{"formula": "Co6TaW", "sg": "#107", "xc": "PBEsol", "cell volume V (16 atoms) [Å³]": 182.3}
{"formula": "Ti2V2GeSi", "sg": "P4mm", "xc": "HISS", "cell volume V [Å³]": 85.71, "number of atoms in the cell": 6}